formula  symmetry  theory  result  experimental value
ErPd₃S₄  Pm3̄n  r2SCAN  permittivity at 633 nm (ε1) 13; permittivity at 633 nm (ε2) 13  -
RbSH  P21/m  r2SCAN+rVV10  formation energy -0.92 eV per atom  RbSH (R-3m): formation enthalpy = -268.2 kJ/mol (298 K)